We ran r²SCAN+rVV10 on Li2ZnSiSe4 (Pc) and found that its unit cell volume (16 atoms) is 359.2 Å³ and its volume per atom is 22.45 Å³.
When monoclinic SrGe₂I₆ (C2/m) is calculated with LDA, the unit cell volume is 653.0 Å³, the number of atoms in the cell is 18 and the volume per atom is 36.28 Å³.
When CrVO4-type TiPO₄ is calculated with r²SCAN+rVV10, the unit cell volume (Z = 4) is 263.3 Å³.
When cubic Y₄Cu₃Ir (Im3̄m) is calculated with PET-OMAD-S (machine-learned potential), the unit cell volume is 316.6 Å³, the number of formula units Z is 2 and the volume per atom is 19.79 Å³.
We ran GGA-PBEsol on trigonal Mg₃Cd₄Hg₂Zn₃S₁₂ (P31m) and found that its unit cell volume (24 atoms) is 549.5 Å³.
When cubic Fr₂NaGaF₆ (Fm3̄m) is calculated with PET-MAD-S 1.6 (machine-learned potential), the unit cell volume is 704.2 Å³ and the number of atoms in the cell is 40.
We ran GGA-PBEsol on rhombohedral Au₄InSn (R3) and found that its unit cell volume (hexagonal axes, 18 atoms) is 349.1 Å³ and its volume per atom is 19.39 Å³.
When orthorhombic Pt₄Pd₂Si₃ (Amm2) is calculated with GGA-PBE, the unit cell volume is 264.4 Å³, the number of atoms in the cell is 18 and the volume per atom is 14.69 Å³.
When hexagonal Ba₂Ga₃Si (P6̄m2) is calculated with r²SCAN, the unit cell volume (6 atoms) is 167.0 Å³.
We ran r²SCAN on trigonal BaLaNi₂As₂ (P3̄m1) and found that its unit cell volume (6 atoms) is 133.4 Å³ and its volume per atom is 22.24 Å³.
We ran GGA-PBEsol on rhombohedral CuZr (R3̄m) and found that its unit cell volume (hexagonal axes, Z = 3) is 104.3 Å³.
We ran GGA-PBEsol on monoclinic MgCdZn₂O₄ (Pm) and found that its unit cell volume is 102.2 Å³, its number of atoms in the cell is 8 and its volume per atom is 12.78 Å³.
When cubic CaPdAg₄ (F4̄3m) is calculated with LDA, the unit cell volume (Z = 4) is 426.2 Å³ and the volume per atom is 17.76 Å³.
When orthorhombic Si₃C₂Ge (Pmm2) is calculated with GGA-PBEsol (remark: doubtful: the k-mesh, or the interpolation on it, may be too coarse), the unit cell volume is 156.9 Å³ and the number of atoms in the cell is 12.
We ran vdW-DF-cx on BiI2 (I4/mmm) and found that its unit cell volume is 198.9 Å³ and its number of formula units Z is 2.
When tetragonal TbTi₂Ga₄ (I4/mmm) is calculated with r²SCAN, the unit cell volume (14 atoms) is 247.8 Å³ and the volume per atom is 17.70 Å³.
When tetragonal CuNi₂VS₄ (P4̄2m) is calculated with GGA-PBEsol, the unit cell volume (8 atoms) is 142.3 Å³.
When Be5Al6O14 (P21) is calculated with r²SCAN, the unit cell volume is 406.0 Å³ and the number of formula units Z is 2.
When LaCuAl3 (Fmm2) is calculated with GGA-PBEsol, the unit cell volume (Z = 4) is 383.7 Å³.
We ran revPBE on orthorhombic PtNiRuSi₆ (Imm2) and found that its unit cell volume (Z = 2) is 273.4 Å³ and its volume per atom is 15.19 Å³.
When tetragonal Ga₄GeAs₂Se (I4̄2m) is calculated with r²SCAN+rVV10, the unit cell volume (Z = 2) is 367.8 Å³.
We ran r²SCAN+U+rVV10 on orthorhombic BiNi₂TiO₆ (P2₁2₁2₁) and found that its unit cell volume (80 atoms) is 879.2 Å³.
We ran GGA-PBEsol on tetragonal TiMoRu₂ (P4/mmm) and found that its unit cell volume is 57.01 Å³ and its number of formula units Z is 1.
We ran GGA-PBEsol on trigonal TaWN₂ (P3̄m1) and found that its unit cell volume (Z = 3) is 123.4 Å³ and its volume per atom is 10.28 Å³.
When tetragonal Tl₂HgSiTe₄ (I4̄2m) is calculated with r²SCAN, the unit cell volume (16 atoms) is 523.0 Å³.
We ran r²SCAN on orthorhombic CsK₂Au₇ (Amm2) and found that its unit cell volume (20 atoms) is 546.2 Å³.
We ran GGA-PBEsol on Y4Li2InGa (R-3m) and found that its unit cell volume (hexagonal axes, 24 atoms) is 570.2 Å³ and its volume per atom is 23.76 Å³.
We ran HISS on orthorhombic FrPdSe₂ (Cmcm) and found that its unit cell volume (Z = 4) is 666.4 Å³ and its volume per atom is 41.65 Å³.
When TaMo3 (Cmmm) is calculated with EAM (force field), the unit cell volume (8 atoms) is 128.9 Å³ and the volume per atom is 16.11 Å³.
We ran r²SCAN+SOC on orthorhombic NbV₂W₉ (Immm) and found that its unit cell volume (Z = 2) is 374.5 Å³ and its volume per atom is 15.60 Å³.
When rhombohedral Bi₂AuTe₅ (R3̄m) is calculated with r²SCAN+rVV10, the unit cell volume (hexagonal axes, 24 atoms) is 733.9 Å³.
When tetragonal TiAl₃ (P4/mmm) is calculated with r²SCAN, the unit cell volume is 64.58 Å³ and the number of formula units Z is 1.